With r2SCAN+U, we obtain for InNiFrF6 in Imma, No. 74 an E_hull of 0.0 meV per atom, a D_calc of 5.50 g cm⁻³ and a spin-orbit-corrected formation energy per atom of -2.735 eV per atom.

With r2SCAN + SOC, we obtain for C13H8Cu2N2O5 in C2/c, No. 15 a valence-band spin splitting Δ_v of 0.00 meV, a linear-in-k valence-band spin-splitting parameter of 0.00 eV Å, an energy separation of the spin-split conduction bands of 0.00 meV and a conduction-band spin-splitting coefficient α of 0.00 eV Å.

Calculations on C11H20AuClN2 in C2/c, No. 15 with r2SCAN+rVV10 yield a conduction-band density-of-states effective mass of 12 m_0, a conduction-band effective DOS at 300 K of 1e+21 per cm³, a CB1–CB2 separation of 0.00 eV, a hole effective mass of 14 m_0, a m*_DOS,h of 8.4 m_0 and an effective DOS N_v (T = 300 K) of 6.1e+20 per cm³.

With HSE06+D3, we obtain for a neutral vacant sulfur site (Va_S) in SnSr2S3 in P-3m1, No. 164 a vacancy-induced change in total magnetic moment of 0.00 μB.

With r²SCAN, we obtain for ScCoGe in P4/nmm a formation enthalpy of -0.65 eV per atom.

Calculations on the (100) surface of CaFeIrP2 in I-4m2 (3.9 Å film) with PBEsol yield an average nearest-neighbor distance of 2.366 Å and a film thickness t from the outermost nuclear positions of 2.368 Å.

With r2SCAN+U, we obtain for Cr2ZnGeO6 in R3, No. 146 a calculated energy gap of the non-polar reference of 1.94 eV.

With r²SCAN, we obtain for Zn4AuCu5 in P4/mmm, No. 123 a shortest Cu–Zn bond length of 2.51 Å and a shortest Cu–Au bond length of 2.68 Å.

Calculations on CrSnS2O8 in C2/m, No. 12 with r2SCAN+U yield a second-order elastic constant C11 of 68.5 GPa, a second-order elastic constant C12 of 35.8 GPa, a second-order elastic constant C13 of 36.6 GPa, a second-order elastic constant C22 of 161 GPa, a second-order elastic constant C23 of 66.7 GPa and a second-order elastic constant C33 of 104 GPa.

Calculations on Zn2HgMgTe4 in Amm2, No. 38 ((010) biaxial strain, ε_∥ = +2%, ε_⊥ = 0) with HSE06 yield an average nearest-neighbor distance of 2.743 Å, a shortest Mg nearest-neighbour distance of 2.820 Å and a first-shell Mg bond distance (max.) of 2.830 Å.

With r²SCAN, we obtain for ZnAg2F5 in Cc, No. 9 a calculated E_g (direct) of 0.40 eV.

Calculations on ZnNiMg2 in Imm2, No. 44 with r²SCAN yield a position of the reflectivity dip of 670 nm and a reflectivity at the dip of 52 %.

Calculations on NbTaLu2O8 in P2, No. 3 with MACE-MPA-0+D3(BJ) (machine-learned potential) yield a mean atomic volume of 11.8 A^3/atom.

With r²SCAN, we obtain for γ′-Co3W an average volume of tungsten atoms by Bader partitioning of 13.2 Å^3 and an average volume of cobalt atoms by Bader partitioning of 10.7 Å^3.

Calculations on MgSc4C2S in P-6m2, No. 187 with r²SCAN yield an ε″ (interband, 0.5 eV) of 19, an ε″ (interband, 0.75 eV) of 14, an ε″ (interband, 1 eV) of 8.5, an ε″ (interband, 1.25 eV) of 5.9, an ε″ (interband, 1.5 eV) of 5.6 and an ε″ (interband, 2 eV) of 12.

With r²SCAN, we obtain for AlAgSTe in Cc, No. 9 an avg. distance from Al to its 2 NNs of 2.282 Å.

With r²SCAN, we obtain for Hg2ZnO6Se in P-1, No. 2 an average volume of mercury atoms by Bader partitioning of 21.2 Å^3, an average volume of zinc atoms by Bader partitioning of 8.9 Å^3, an average volume of selenium atoms by Bader partitioning of 8.2 Å^3 and an average volume of oxygen atoms by Bader partitioning of 13.8 Å^3.

With r2SCAN+rVV10, we obtain for PuCa2LiTe4 in P2/m, No. 10 a ΔE to next VB (same spin) of 0.15 eV.

Calculations on AsS2 in P21 with r2SCAN and r2SCAN+rVV10 (remark: signs depend on the cell's orientation) yield a purely electronic Pockels coefficient r22 of -3.19 pm/V, a purely electronic Pockels coefficient r12 of -0.11 pm/V, a purely electronic Pockels coefficient r32 of 0.01 pm/V, a purely electronic Pockels coefficient r43 of 0.01 pm/V, a purely electronic Pockels coefficient r61 of -0.12 pm/V and a purely electronic Pockels coefficient r41 of -0.10 pm/V.

With GW (G0W0@r2SCAN), we obtain for Ga2BaO3S in Imm2, No. 44 a calculated electronic band gap of 5.16 eV.

With HSE06, we obtain for Sn2Ca3O7 in Cmc21, No. 36 a formation enthalpy of -2.41 eV per atom.

Calculations on InRu4Nb3 in R-3m, No. 166 ((0001) plane strained biaxially by -1.5%) with r²SCAN yield a lattice parameter a of 4.404 Å, a lattice parameter c of 22.34 Å, a D_calc of 10.59 g cm⁻³, an average nearest-neighbor distance of 2.688 Å, a shortest Nb nearest-neighbour distance of 2.675 Å and a first-shell Nb bond distance (max.) of 3.160 Å.

Calculations on In3VTi4 in I4/mmm, No. 139 with r²SCAN yield a mean atomic volume of 17.9 A^3/atom.

Calculations on Al3PtMg3Si2 in P-62m, No. 189 with r²SCAN yield an electric field gradient V_zz at Mg of -0.80 ×10²¹ V/m², a (V_xx − V_yy)/V_zz at the Mg site of 0.15, a Mg quadrupolar coupling magnitude of 3.84 MHz, a highest NQR transition frequency for Mg of 1.15 MHz, an electric field gradient V_zz at Al of 1.05 ×10²¹ V/m² and a (V_xx − V_yy)/V_zz at the Al site of 0.42.

Calculations on a vacant strontium site (Va_Sr) in TaMgLaSrO6 in Pc, No. 7 with r2SCAN with HSE06 band edges yield an E_ZPL (electron capture, initial charge -1) of 4.34 eV, a lattice reorganization energy λ (e⁻ capture, initial q = -1) of 1.30 eV, a mean phonon energy ħω for electron capture at q = -1 of 50 meV, a Huang–Rhys factor S (lower bound, electron capture, q = -1) of 26.2, a classical electron capture barrier for charge state -1 of 1.78 eV and a vertical emission energy for radiative electron capture by the -1 state of 3.04 eV.

Calculations on Ir5Co in P4/mmm, No. 123 with MACE-MPA-0 (machine-learned potential) yield a lowest Γ-point phonon frequency excluding acoustic modes (imaginary reported as negative) of 79.22 1/cm.

Calculations on URb3Cl6 in P21/c, No. 14 with HSE06 yield a calculated electronic band gap of 2.98 eV.

With r2SCAN shifted to the HSE06 gap, we obtain for Ho(OH)S in P21/m a refractive index at 589 nm normal to the ab plane of 2.10, a n (E ∥ b, λ = 589 nm) of 2.14 and a refractive index n_a at 589 nm of 2.32.

Calculations on MgCa8N4 in I4/m, No. 87 with r²SCAN yield a worst-axis ρ_0λ of 580 ×10⁻¹⁶ Ω m² and a transport spin polarization of -5 %.

With r²SCAN, we obtain for Au2Pt in I4/mmm, No. 139 an ε″ (interband, 0.5 eV) of 19, an ε″ (interband, 0.75 eV) of 17, an ε″ (interband, 1 eV) of 24, an ε″ (interband, 1.25 eV) of 24, an ε″ (interband, 1.5 eV) of 22 and an ε″ (interband, 2 eV) of 17.

With PBEsol, we obtain for WAsS5 in C2/c, No. 15 (remark: without LO-TO splitting) an ω_max(Γ) of 451 1/cm.

Calculations on In6AlSb7 in I-4m2 with PBEsol yield a lowest Γ-point phonon frequency excluding acoustic modes (imaginary reported as negative) of 27.93 1/cm, a directionally averaged lattice thermal conductivity κ_L at 300 K of 8.578 W/(m K), a phonon thermal conductivity κ_ph in the plane normal to c at 300 K of 9.800 W/(m K) and an isotropic average of the lattice thermal conductivity tensor at 300 K in the absence of isotopic disorder of 8.619 W/(m K).